PET-OMAD-S (machine-learned potential) predicts that In2CdPt9 (P-3m1) has a volume of the unit cell (12 atoms) of 190.2 Å³.